Calculated properties

r2SCAN meta-GGA run on tetragonal In1 Ir4 Sc5 in P4/mmm, #123 finished: E_above_hull = 0.0 meV/atom, cohesive energy = 6.12 eV/atom, Fermi-level density of states = 0.23 per eV per atom, band-structure Sommerfeld coefficient γ_band = 5.5 mJ/(mol K²), ρ = 10.29 g cm⁻³, formation energy with SOC = -0.999 eV/atom
r2SCAN meta-GGA run on orthorhombic Cu5 Pd6 S1 in Immm, #71 finished: E_above_hull = 59 meV/atom, cohesive energy = 4.04 eV/atom, Fermi-level density of states = 0.35 per eV per atom, band-structure Sommerfeld coefficient γ_band = 9.8 mJ/(mol K²), ρ = 10.18 g cm⁻³
r2SCAN meta-GGA run on orthorhombic Ta1 V1 W1 in Imma, #74 finished: E_above_hull = 12 meV/atom, cohesive energy = 7.01 eV/atom, Fermi-level density of states = 0.44 per eV per atom, band-structure Sommerfeld coefficient γ_band = 3.09 mJ/(mol K²), ρ = 14.31 g cm⁻³, formation energy with SOC = -0.138 eV/atom
r2SCAN meta-GGA run on SrCeS2F in P4/nmm finished: E_above_hull = 91 meV/atom, cohesive energy = 5.42 eV/atom, Fermi-level density of states = 0.31 per eV per atom, band-structure Sommerfeld coefficient γ_band = 3.65 mJ/(mol K²), ρ = 4.38 g cm⁻³
r2SCAN meta-GGA run on monoclinic Eu1 O6 Pt1 Sr2 in P2_1/c, #14 finished: E_above_hull = 0.0 meV/atom, cohesive energy = 5.14 eV/atom, Fermi-level density of states = 0.50 per eV per atom, band-structure Sommerfeld coefficient γ_band = 11.8 mJ/(mol K²), ρ = 7.30 g cm⁻³, formation energy with SOC = -2.320 eV/atom
r2SCAN meta-GGA run on fluorite-type FeSi2 finished: E_above_hull = 205 meV/atom, cohesive energy = 4.75 eV/atom, Fermi-level density of states = 0.76 per eV per atom, band-structure Sommerfeld coefficient γ_band = 5.40 mJ/(mol K²), ρ = 4.80 g cm⁻³; vs measured: FeSi2 (Cmce): density 4.74 g/cm³
r2SCAN meta-GGA run on monoclinic Au2 S1 Y6 in P2_1/c, #14 finished: E_above_hull = 27 meV/atom, cohesive energy = 4.79 eV/atom, Fermi-level density of states = 0.77 per eV per atom, band-structure Sommerfeld coefficient γ_band = 16.29 mJ/(mol K²), ρ = 6.50 g cm⁻³, formation energy with SOC = -0.980 eV/atom
r2SCAN meta-GGA run on Pd4Cu3Ge2 in C2/m finished: E_above_hull = 77 meV/atom, cohesive energy = 4.25 eV/atom, Fermi-level density of states = 0.28 per eV per atom, band-structure Sommerfeld coefficient γ_band = 5.85 mJ/(mol K²), ρ = 10.26 g cm⁻³
r2SCAN+rVV10 run on rhombohedral Co1 Fe1 La2 in R3m, #160 finished: E_above_hull = 179 meV/atom, cohesive energy = 4.52 eV/atom, Fermi-level density of states = 0.65 per eV per atom, band-structure Sommerfeld coefficient γ_band = 6.08 mJ/(mol K²), ρ = 6.29 g cm⁻³
r2SCAN meta-GGA run on PdAu5Sn8 in I-4 finished: E_above_hull = 142 meV/atom, cohesive energy = 3.41 eV/atom, Fermi-level density of states = 0.38 per eV per atom, band-structure Sommerfeld coefficient γ_band = 12.5 mJ/(mol K²), ρ = 10.53 g cm⁻³, formation energy with SOC = -0.027 eV/atom
r2SCAN meta-GGA run on monoclinic ordered CaIrIn1.5Ga0.5 in Cm, #8 finished: E_above_hull = 28 meV/atom, cohesive energy = 4.13 eV/atom, Fermi-level density of states = 0.50 per eV per atom, band-structure Sommerfeld coefficient γ_band = 4.68 mJ/(mol K²), ρ = 8.46 g cm⁻³, formation energy with SOC = -0.561 eV/atom
r2SCAN meta-GGA run on monoclinic Ag2 Ca2 Ga3 in C2/m, #12 finished: E_above_hull = 92 meV/atom, cohesive energy = 3.00 eV/atom, Fermi-level density of states = 0.40 per eV per atom, band-structure Sommerfeld coefficient γ_band = 6.65 mJ/(mol K²), ρ = 5.71 g cm⁻³